Calculated properties

HSE06+D3 predicts that TiCl2 (C2/m) has a unit cell volume (12 atoms) of 238.6 Å³.

PET-OMat-S (machine-learned potential) predicts that Nb2AsP (No. 44) has a unit cell volume of 136.1 Å³ and a number of formula units Z of 2.

PET-OMat-S (machine-learned potential) gives alpha-molybdenum disilicide (No. 139) a unit cell volume (Z = 2) of 81.38 Å³.

hybrid DFT (HSE06) gives Li2SrPbAs2 (P-3m1) a unit cell volume of 136.4 Å³, a number of atoms in the cell of 6 and a volume per atom of 22.74 Å³.

PBEsol+SOC gives K3ClBr2 (No. 164) a unit cell volume (Z = 1) of 201.0 Å³.

DFT (r2SCAN) predicts that Ir2SnSi2 (I4/mmm) has a unit cell volume (Z = 2) of 163.5 Å³.

DFT-PBE gives B2 RuZr (No. 221) a unit cell volume (Z = 1) of 34.81 Å³ and a volume per atom of 17.41 Å³.

DFT (r2SCAN) gives SrBaSiS4 (No. 62) a unit cell volume of 700.8 Å³ and a number of atoms in the cell of 28.

DFT (r2SCAN) gives delafossite CuAlO2 (R-3m) a unit cell volume (hexagonal axes, 12 atoms) of 118.8 Å³.

DFT-PBE predicts that wurtzite InN (P63mc) has a unit cell volume (Z = 2) of 65.91 Å³.

r2SCAN+rVV10 gives Re2VO8 (No. 164) a unit cell volume of 165.0 Å³ and a number of atoms in the cell of 11.

PET-OMat-S (machine-learned potential) predicts that AgMnAl2 (No. 123) has a unit cell volume of 59.28 Å³, a number of atoms in the cell of 4 and a volume per atom of 14.82 Å³.

PBE+U predicts that V2Ta2BaO11 (No. 166) has a unit cell volume (hexagonal axes) of 781.4 Å³ and a number of formula units Z of 3.

PET-OMAD-S (machine-learned potential) gives Mo2In2C (P63/mmc) a unit cell volume of 163.1 Å³, a number of formula units Z of 2 and a volume per atom of 16.31 Å³.

DFT-PBEsol predicts that Au6AsPS6 (No. 146) has a unit cell volume (hexagonal axes, 42 atoms) of 861.4 Å³.

r2SCANh predicts that Sr3SnTeS7 (R3c) has a unit cell volume (hexagonal axes, 72 atoms) of 2292 Å³.

DFT-PBEsol gives Ta2LiNaO6 (No. 65) a unit cell volume of 232.4 Å³ and a number of formula units Z of 2.

r2SCAN+rVV10 predicts that CuBiSrTe3 (No. 63) has a unit cell volume of 721.7 Å³ and a number of atoms in the cell of 24.

SevenNet-l3i5+D3(BJ) (machine-learned potential) predicts that Li2ZrN2 (lithium zirconium nitride) (No. 164) has a unit cell volume (5 atoms) of 49.82 Å³.

PET-OMat-S (machine-learned potential) predicts that In3AlP2As2 (No. 6) has a unit cell volume of 210.3 Å³ and a number of formula units Z of 1.

PBEsol+D3(BJ) gives rock-salt magnesium selenide a unit cell volume (Z = 4) of 155.3 Å³.

rev-vdW-DF2 predicts that Nb3WSe8 (No. 187) has a unit cell volume of 260.4 Å³ and a number of formula units Z of 1.

MACE-MPA-0 (machine-learned potential) predicts that cubic perovskite CaSnO3 (Pm-3m) has a unit cell volume (5 atoms) of 67.30 Å³.

DFT (r2SCAN) gives PuAc2Ca3N6 (No. 12) a unit cell volume of 414.2 Å³, a number of atoms in the cell of 24 and a volume per atom of 17.26 Å³.

DFT (r2SCAN) predicts that GaNi2 (No. 164) has a unit cell volume (Z = 2) of 68.28 Å³.

PET-OMAD-S (machine-learned potential) predicts that Bi4Mg4Ca3BaH4 (No. 107) has a unit cell volume of 717.0 Å³ and a number of formula units Z of 2.

DFT-PBEsol predicts that NbHfN (No. 129) has a unit cell volume of 82.74 Å³ and a number of formula units Z of 2.

DFT-PBEsol gives Nb2TaN3 (No. 187) a unit cell volume of 63.82 Å³, a number of formula units Z of 1 and a volume per atom of 10.64 Å³.

DFT (r2SCAN) gives IrCoGe2 (No. 31) a unit cell volume of 115.4 Å³ and a number of formula units Z of 2.

DFT (r2SCAN) gives Ga3As2Sb (No. 156) a unit cell volume of 297.4 Å³ and a number of formula units Z of 2.

PET-OMat-S (machine-learned potential) predicts that NbLaBa2O6 (No. 12) has a unit cell volume of 333.2 Å³ and a number of atoms in the cell of 20.

r2SCAN+rVV10 gives PdKS2 (No. 12) a unit cell volume of 361.1 Å³ and a number of atoms in the cell of 16.